Calculated properties

| Crystal | Space group | Method | Result |
|---|---|---|---|
| orthorhombic CrSbF4 | Pmn2_1 | r2SCAN+U | Cr–F nearest-neighbor distance 1.93 Å; Sb–F nearest-neighbor distance 2.00 Å |
| AgSn2Se4 | I-4 | r2SCAN+rVV10 | Sn–Se nearest-neighbor distance 2.56 Å; Ag–Se nearest-neighbor distance 2.66 Å |
| rhombohedral TlPd2S3 | R-3m | r²SCAN | Pd–S nearest-neighbor distance 2.35 Å; Tl–Pd nearest-neighbor distance 3.14 Å |
| orthorhombic BaSrCdSb2 | Cmc2_1 | r2SCAN+rVV10 | Cd–Sb nearest-neighbor distance 2.89 Å; Sr–Sb nearest-neighbor distance 3.27 Å; Ba–Sb nearest-neighbor distance 3.46 Å |
| orthorhombic C7H14INaO6 | C222_1 | r2SCAN+rVV10 | H–O nearest-neighbor distance 0.97 Å; H–C nearest-neighbor distance 1.09 Å; C–O nearest-neighbor distance 1.41 Å; Na–O nearest-neighbor distance 2.30 Å; H–I nearest-neighbor distance 2.44 Å |
| monoclinic K3PaPu2S6 | C2/m | r2SCAN+rVV10 | Pa–S nearest-neighbor distance 2.76 Å; Pu–S nearest-neighbor distance 2.84 Å; K–S nearest-neighbor distance 3.16 Å |
| monoclinic K2FePu3O12 | C2/m | r2SCAN+U | Pu–O nearest-neighbor distance 1.85 Å; Fe–O nearest-neighbor distance 1.97 Å; K–O nearest-neighbor distance 2.82 Å |
| tetragonal Li4ZnAl3 | P-4m2 | r²SCAN | Li–Li nearest-neighbor distance 2.66 Å; Li–Zn nearest-neighbor distance 2.66 Å; Li–Al nearest-neighbor distance 2.68 Å; Al–Al nearest-neighbor distance 2.73 Å |
| tetragonal WPd6Zn | P4/mmm | r²SCAN | Pd–Pd nearest-neighbor distance 2.71 Å; W–Pd nearest-neighbor distance 2.71 Å; Pd–Zn nearest-neighbor distance 2.75 Å |
| orthorhombic Nb12IrAu3 | Pmmm | r²SCAN | Nb–Nb nearest-neighbor distance 2.52 Å; Nb–Ir nearest-neighbor distance 2.86 Å; Nb–Au nearest-neighbor distance 2.91 Å |
| triclinic C13H9ClN2O4 | P-1 | r2SCAN+rVV10 | H–N nearest-neighbor distance 1.03 Å; C–H nearest-neighbor distance 1.08 Å; C–O nearest-neighbor distance 1.21 Å; C–N nearest-neighbor distance 1.34 Å; C–C nearest-neighbor distance 1.37 Å; C–Cl nearest-neighbor distance 1.74 Å |
| tetragonal AgIn4GaSe8 | P-42m | r2SCAN+rVV10 | Ga–Se nearest-neighbor distance 2.43 Å; In–Se nearest-neighbor distance 2.56 Å; Ag–Se nearest-neighbor distance 2.63 Å |